First-principles data

Calculations on rhombohedral Bi4Se3 (0001) grown on ferroelectric orthorhombic HfO2 (100) with r2SCAN+rVV10 (remark: this method failed a lab check: work of separation) yield an ideal work of separation of 0.40 J/m2.
With r2SCAN+rVV10, we obtain for orthorhombic Bi2S3 (100) grown on trigonal Si3N4 (10-10) an ideal work of separation of 1.14 J/m2, a minimum interfacial distance of 2.13 Å and an interfacial dipole of -0.49 eV.
Calculations on fcc Al (100) grown on tetragonal ThOTe (001) with r2SCAN+rVV10 (remark: this method failed a lab check: work of separation) yield an ideal work of separation of 0.438 J/m2.
With r2SCAN+rVV10, we obtain for Fm-3m Pt(111) on Pca21 ZrO2(110) (remark: this method failed a lab check: work of separation) an ideal work of separation of 1.70 J/m2.
Calculations on Pnma Co2Si(100) on P-6m2 TaN(10-11), fit 3 with r2SCAN+rVV10 yield an ideal work of separation of 5.08 J/m2, a minimum interfacial distance of 1.90 Å and a work function difference (Co2Si minus TaN) of 0.221 eV.
With r2SCAN+rVV10, we obtain for cubic RhSi (110) grown on tetragonal BaTiO3 (110) (remark: this method failed a lab check: work of separation) an ideal work of separation of 1.22 J/m2.
Calculations on P63mc ZnS(10-10) [4H polytype] on P21/c SrNb2O6(011) with r2SCAN+rVV10 yield an ideal work of separation of 0.78 J/m2, a minimum interfacial distance of 1.94 Å and an interfacial dipole of 1.63 eV.
With r2SCAN+rVV10, we obtain for cubic Ca3SnO (110) grown on cubic SrF2 (110) an ideal work of separation of 1.04 J/m2, a minimum interfacial distance of 2.23 Å and an interfacial dipole of 1.43 eV.
With r2SCAN+rVV10, we obtain for Pm-3m NiAl(110) on F-43m GaP(110) (remark: this method failed a lab check: work of separation) an ideal work of separation of 1.52 J/m2.
With r2SCAN+rVV10, we obtain for cubic Pd3Sn (111) grown on tetragonal Ba3SiO5 (110) (remark: this method failed a lab check: work of separation) an ideal work of separation of 1.09 J/m2.
Calculations on hexagonal SrAg5 (0001) grown on cubic Mg2Sn (111) with r2SCAN+rVV10 (remark: this method failed a lab check: work of separation) yield an ideal work of separation of 1.24 J/m2.
With r2SCAN+rVV10, we obtain for Fm-3m SrCl2(110) on I-42d CuGaSe2(101) an ideal work of separation of 0.431 J/m2, a minimum interfacial distance of 2.34 Å and an interfacial dipole of -1.47 eV.
Calculations on monoclinic HfSe3 (001) grown on c-BN (100) with r2SCAN+rVV10 yield an ideal work of separation of 0.48 J/m2, a minimum interfacial distance of 2.03 Å and an interfacial dipole of 0.20 eV.
Calculations on trigonal HfS2 (0001) grown on orthorhombic ZnSiN2 (100) with r2SCAN+rVV10 yield an ideal work of separation of 0.45 J/m2, a minimum interfacial distance of 1.87 Å and an interfacial dipole of 0.03 eV.
With r2SCAN+rVV10, we obtain for TiO2 (101) [I4_1/amd] grown on brownmillerite-type Ca2Al2O5 (010) an ideal work of separation of 2.18 J/m2, a minimum interfacial distance of 1.78 Å and an interfacial dipole of 0.466 eV.
Calculations on a film of Ag (001) on TiO2-terminated SrTiO3 (001) with r2SCAN+rVV10 (remark: this method failed a lab check: a work of adhesion's change between two substrates) yield an ideal work of separation of 0.91 J/m2, an adhesion energy Wad (capped at twice the metal's surface energy) of 0.91 J/m2 and a Young–Dupré contact angle of 108 deg.
Calculations on tetragonal Ga2AsP (001) [zincblende (100)] grown on scheelite-type SrZnF4 (001) with r2SCAN+rVV10 yield an ideal work of separation of 0.990 J/m2, a minimum interfacial distance of 2.08 Å and an interfacial dipole of 1.62 eV.
With r2SCAN+rVV10, we obtain for hexagonal Pd2Si (0001) grown on hexagonal C (0001) an ideal work of separation of 0.535 J/m2, a minimum interfacial distance of 3.02 Å and a work function difference (Pd2Si minus C) of 0.238 eV.
Calculations on Fm-3m PbSe(100) on P63/mmc Zr2N2S(0001) with r2SCAN+rVV10 yield an ideal work of separation of 0.60 J/m2, a minimum interfacial distance of 2.71 Å and an interfacial dipole of -0.42 eV.
With r2SCAN+rVV10, we obtain for rhombohedral RbTbSe2 (0001) grown on rhombohedral Bi2GeTe4 (0001) an ideal work of separation of 0.24 J/m2 and a minimum interfacial distance of 3.83 Å.
With r2SCAN+rVV10, we obtain for P63/mmc Ti2AlC(0001) on F-43m BP(110) (remark: this method failed a lab check: work of separation) an ideal work of separation of 4.14 J/m2.
With r2SCAN+rVV10, we obtain for Fddd TiSi2(111) on Fddd TiGe2(111) an ideal work of separation of 3.30 J/m2, a minimum interfacial distance of 2.55 Å and a work function difference (TiSi2 minus TiGe2) of 0.134 eV.
With r2SCAN+rVV10, we obtain for P4/nmm ZrSiS(001) on R-3c Zr3O(10-11) an ideal work of separation of 2.00 J/m2, a minimum interfacial distance of 2.44 Å and a work function difference (ZrSiS minus Zr3O) of 1.60 eV.
Calculations on orthorhombic PdSi (011) grown on orthorhombic PdGe (011) with r2SCAN+rVV10 yield an ideal work of separation of 2.62 J/m2, a minimum interfacial distance of 2.46 Å and a work function difference (PdSi minus PdGe) of 0.0442 eV.